{"compound": "Rb3YSc2Te6", "space_group": "C2/m", "method": "HSE06 hybrid DFT", "theoretical minimum direct band gap [eV]": 2.44, "theoretical band-gap energy (incl. SOC) [eV]": 1.41, "theoretical spin-orbit-corrected direct band-gap energy [eV]": 2.11}
{"compound": "NaGaAs", "space_group": "C2/m", "system": "shear strain of +3.38% between the [001] and [010] directions", "method": "HSE06 hybrid DFT", "lowest zone-center optical phonon frequency (negative if imaginary) [cm-1]": 83.28}
{"compound": "Y3BiO4Se2", "space_group": "Amm2", "method": "GGA-PBEsol", "bulk modulus B_0 [GPa]": 88}
{"compound": "Fe2ZrO5", "space_group": "Cmcm", "method": "r2SCAN+U", "vibrational Helmholtz free energy at 50 K [meV/atom]": 66, "vibrational Helmholtz free energy at 100 K [meV/atom]": 65, "vibrational Helmholtz free energy at 200 K [meV/atom]": 57, "vibrational Helmholtz free energy at 298 K [meV/atom]": 42, "vibrational Helmholtz free energy at 600 K [meV/atom]": -42, "vibrational Helmholtz free energy at 1000 K [meV/atom]": -209}